Computed values

crystal  symmetry  theory  magnetic-ion character at the poorer band edge in DMFT, set to 0 if gapless or if a wide band determines the gap [%]
Nb₆Mn₆BeSi₃As₂  P321  r²SCAN+DMFT at 600 K with a fixed double counting  0.00